Calculated properties

Task: estimate the r²SCAN+rVV10 result for Sn2Se3 (space group Cc) (at 300 K).
Answer: lattice thermal conductivity within one 100 nm grain (a) 0.55 W/(m K), lattice thermal conductivity within one 100 nm grain (b) 0.33 W/(m K) and lattice thermal conductivity within one 100 nm grain (c) 0.75 W/(m K)

Q: What does r2SCAN give for the (100) surface of Ba2Al7Si (space group P-4m2) (ending in BaAl4 over BaAl3Si)?
A: The work function is 3.4 eV.

Q: What does r2SCAN give for TiTaB (space group Cmcm)?
A: The site moments (Ti) is 0.59 μB.

Q: What does r2SCAN give for Sc$_{2}$TiAs$_{3}$ (space group P$\bar{3}$m1)?
A: The energy of formation is -1.4 eV/atom.

Task: estimate the r2SCAN result for ScZrFeCo (space group P4mm).
Answer: plasma frequency 3.75 eV, rms Fermi velocity 4.73 ×10⁵ m/s, resistivity times mean free path 18.0 ×10⁻¹⁶ Ω m², lowest plasma frequency 3.07 eV, highest plasma frequency 4.04 eV and resistivity times mean free path along best axis 15.4 ×10⁻¹⁶ Ω m²

Q: What does r²SCAN+U+rVV10 give for RbHg$_{2}$TiBr$_{8}$ (space group P$\bar{1}$)?
A: The mean Bader basin volume (Rb) is 29.9 Å³, the mean Bader basin volume (Hg) is 23.8 Å³, the mean Bader basin volume (Ti) is 10.4 Å³ and the mean Bader basin volume (Br) is 36.8 Å³.

Q: What does PBEsol give for a Zr$_{2}$Ni$_{2}$GaSb(110) slab (space group I$\bar{4}$2d) (film thickness 8.4 Å)?
A: The work function is 3.9 eV.

Task: estimate the r2SCAN result for NiTi$_{2}$S$_{4}$ (space group Fd$\bar{3}$m).
Answer: wavelength (dip in reflectance) 410 nm and reflectance (dip in reflectance) 24 %

Q: What does HSE06 give for substitutional N on the Te site (NTe) in CuAlTeSe (space group Cc)?
A: The transition level above valence band (0/-1) is 0.07 eV and the transition level below conduction band (0/-1) is 2.09 eV.

Q: What does r2SCAN give for Mn$_{7}$Pd$_{9}$ (space group I4/mmm) (at 12 gigapascals) (remark: not the ground state)?
A: The volume is 14 Å³/atom.

Q: What does r²SCAN+rVV10 give for Na$_{3}$Sr$_{3}$Bi$_{2}$P (space group P$\bar{6}$2m)?
A: The volume is 30 Å³/atom.

Task: estimate the r2SCAN result for K$_{4}$MgPu$_{3}$O$_{12}$ (space group Im$\bar{3}$m).
Answer: sizes of spin moments (with spin-orbit coupling, Pu) 1.84 μB and net spin moment (with spin-orbit coupling) 5.65 μB per formula unit

Task: estimate the r²SCAN+U result for ordered Ba$_{0.5}$Sr$_{3.5}$CoFe$_{3}$O$_{12}$ (space group Amm2).
Answer: electrons per atom (filled shells, O 2p) 5.1 and band centre from the Fermi level (filled shells, O 2p) -2.48 eV

Q: What does r2SCAN give for La$_{3}$Fe$_{4}$Si$_{4}$ (space group I$\bar{4}$3m)?
A: The states at the Fermi level is 0.93 per eV per atom.

Q: What does r2SCAN give for Pd$_{2}$PuO$_{6}$ (space group P$\bar{3}$1m)?
A: The hole mass (in the ab plane) is 5.8 m_e.

Task: estimate the r²SCAN+rVV10 result for SrAg$_{2}$SnSe$_{2}$S$_{2}$ (space group C2).
Answer: energy above hull 27 meV/atom, cohesive energy 3.75 eV/atom, density 5.37 g/cm³ and formation energy with spin-orbit coupling -0.831 eV/atom

Q: What does HSE06+SOC give for hole transport in Y$_{4}$Te$_{3}$Se$_{2}$S$_{2}$ (space group C2/m)?
A: The Seebeck coefficient at 900 K (doping 1e+18 per cm³) is 751 μV/K, the Seebeck coefficient at 900 K (doping 1e+19 per cm³) is 552 μV/K, the Seebeck coefficient at 900 K (doping 1e+20 per cm³) is 354 μV/K and the Seebeck coefficient at 900 K (doping 1e+21 per cm³) is 153 μV/K.

Task: estimate the r2SCAN result for Cd$_{2}$ZnS$_{3}$ (space group Cmc2$_{1}$) (temperature: 300).
Answer: lattice thermal conductivity along c at 300 K by the Boltzmann equation in r2SCAN 9.33 W/(m K) and rise in the lattice thermal conductivity in r2SCAN at 300 K with one isotope of each element 3.53 %

Task: estimate the r²SCAN+rVV10 result for non-crystalline HfO$_{2}$-ZrO$_{2}$-Al$_{2}$O$_{3}$ (32.2 mol% ZrO$_{2}$ and 11.1 mol% Al$_{2}$O$_{3}$, balance HfO$_{2}$) (remark: a learned potential made the glass).
Answer: density 7.313 g/cm³, Young's modulus 144.012 GPa, mean coordination of the cations 6.120, mean bond length 2.073 Å and formation energy -3.605 eV/atom

Task: estimate the r²SCAN+rVV10 result for KLi$_{2}$NpI$_{6}$ (space group R3).
Answer: effective density of valence states at 300 K 4.6e+20 per cm³, distance to the next valence band of its spin 0.06 eV and distance to the valence top of the other spin 1.10 eV

Task: estimate the HSE06+SOC result for conduction-band electrons in lanthanum fluoride selenide (space group P6$_{3}$/mmc).
Answer: highest power factor over relaxation time (300 K) 2.4 ×10¹⁰ W/(m K² s), highest power factor over relaxation time (600 K) 6.8 ×10¹⁰ W/(m K² s) and highest power factor over relaxation time (900 K) 13 ×10¹⁰ W/(m K² s)

Task: estimate the PET-OMat-S+D3(BJ) (machine-learned potential) result for Cs$_{2}$ThCl$_{6}$ (space group Fm$\bar{3}$m).
Answer: longitudinal speed of sound in a polycrystal 2.126 km/s, transverse speed of sound in a polycrystal 1.185 km/s and elastic Debye temperature 120.6 K

Task: estimate the HSE06 result for zinc zirconate (space group R$\bar{3}$c).
Answer: electronic permittivity 4.24, refractive index 2.06, birefringence 0.040, reflectance below the gap 0.120 and electronic polarisability 7.45 Å³ per formula unit

Q: What does r²SCANh give for 2H-YCuO2 (space group P63/mmc) (-4.5% biaxial strain in the (0001) plane)?
A: The onset of strong absorption (10 per μm) is 3.914 eV, the reflectance at 589 nm is 13.64 %, the refractive index at 589 nm is 2.171, the extinction coefficient at 589 nm is 0.000, the refractive index at 193 nm is 1.599 and the extinction coefficient at 193 nm is 0.470.

Q: What does r²SCAN+U+rVV10 give for LiV$_{5}$Cl$_{12}$ (space group C2/m)?
A: The spin polarisation of current is 100 %.

Q: What does r2SCAN give for Sr$_{5}$Cu$_{2}$Zn (space group I4/mcm) (remark: metallic, and in good metals electrons carry most of the heat)?
A: The bulk over shear modulus is 2.01, the longitudinal sound speed is 3.15 km/s, the transverse sound speed is 1.72 km/s, the mean sound speed is 1.92 km/s, the Debye temperature is 177 K and the minimum lattice thermal conductivity is 0.35 W/(m K).

Task: estimate the r2SCAN result for YP$_{2}$ (space group P2$_{1}$/c).
Answer: bulk modulus 87 GPa

Task: estimate the PBEsol result for Sc$_{5}$Ga$_{2}$C$_{3}$ (space group R$\bar{3}$m).
Answer: density 4.126 g/cm³, mean distance to the nearest neighbour 2.405 Å, lattice constant a 3.266 Å, lattice constant c 52.31 Å and mean distance from the Sc site to its first shell of neighbours 2.273 Å

Q: What does HSE06+SOC give for hole transport in Ba$_{3}$Ag$_{2}$Te$_{4}$ (space group C2/m)?
A: The Seebeck coefficient at 300 K (doping 1e+18 per cm³) is 434 μV/K, the Seebeck coefficient at 300 K (doping 1e+19 per cm³) is 250 μV/K, the Seebeck coefficient at 300 K (doping 1e+20 per cm³) is 120 μV/K and the Seebeck coefficient at 300 K (doping 1e+21 per cm³) is 35 μV/K.

Task: estimate the r2SCAN result for CsRbNaAs (space group P6$_{3}$mc) (at 4 gigapascals).
Answer: mean electron mass 0.20 m_e

Q: What does HSE06+D3(BJ) give for Sn3PtS6Se2 (space group P3m1) (-2.4% uniaxial strain along [11-20])?
A: The theoretical smallest direct gap is 2.169 eV.

Task: estimate the r2SCAN result for Ba$_{2}$ErPO$_{6}$ (space group Fm$\bar{3}$m).
Answer: net moment 0.3 μB/atom